compound  space group  method  remark  result
triclinic Ba3Si(BF4)4F6  P1, no. 1  r2SCAN  -  net magnetic moment 0.00 μB/formula unit
hexagonal TaAlCo6  P-6m2, no. 187  r2SCAN  another spin order may be lower  total spin moment per formula unit 6.50 μB
monoclinic Na2Cu2CrTe4  C2/m, no. 12  r2SCAN  -  total magnetic moment per formula unit 0.00 μB
paraelectric hexagonal MnScO3  -  r2SCAN+U  the magnetic order is undecided  net magnetic moment per f.u. 0.00 μB